FeCl2, sheet, two layers, parallel, Cl over a deeper Cl
functional: HSEsol
remark: doubtful: the run may have ended in a false, metastable or unconverged electronic or spin state
largest spin moment on one atom: 3.658 μB

rhombohedral La2NiHfO6 (R-3)
functional: DFT-HSE06
remark: not the ground state
largest spin moment on one atom: 1.749 μB

rhombohedral potassium hexafluoroiridate(V) (R-3m)
functional: DFT-HSE06
largest spin moment on one atom: 1.392 μB
median energy of the optical transitions: 9.630 eV

orthorhombic chromium sulfide chloride (Pmmn)
functional: HSE12
largest spin moment on one atom: 2.958 μB

Ag2MnGeS4 (I-4), spins parallel
functional: rVV10
largest spin moment on one atom: 4.124 μB

rhombohedral SrOsF6 (R-3)
functional: DFT-HSE06
largest spin moment on one atom: 1.241 μB

rhombohedral RbCrS2 (R3m), (10-10) plane strained biaxially by +2%, remaining dimensions unchanged
functional: DFT-r2SCAN
largest spin moment on one atom: 3.009 μB
energy relative to the unstrained cell: 7.425 meV/atom
mean in-plane stress, positive in tension: 2.623 GPa

trigonal PtRuF6 (P312), cell parameters taken from NiRuF6
functional: DFT-r2SCAN
largest spin moment on one atom: 0.798 μB

monoclinic CdMnS2 (Cm)
functional: DFT (LDA)
largest spin moment on one atom: 3.913 μB

orthorhombic Nd2Ni2Al (100) surface (Immm), 4.1 Å thick
functional: DFT-PBEsol
largest spin moment on one atom: 3.391 μB

zircon-type uranium(IV) silicate
functional: PBEsol+SOC
largest spin moment on one atom: 1.662 μB
largest orbital moment on one atom, in size: 2.391 μB

tetragonal Cs2MoOBr5 (100) surface (I4mm), 15.0 Å thick
functional: HISS
largest spin moment on one atom: 0.506 μB

monoclinic Cu4FeSi2S7 (C2)
functional: PBEsol+SOC
remark: not the ground state
largest spin moment on one atom: 3.168 μB
largest orbital moment on one atom, in size: 0.116 μB

orthorhombic CaCrF5 (Immm)
functional: SCAN+rVV10
largest spin moment on one atom: 2.817 μB

wurtzite manganese telluride (11-20) surface, 4.4 Å thick
functional: DFT-PBEsol
remark: not the ground state
largest spin moment on one atom: 4.337 μB

monoclinic CaFeO2Cl (C2/m)
functional: DFT-r2SCAN
remark: not the ground state
largest spin moment on one atom: 3.925 μB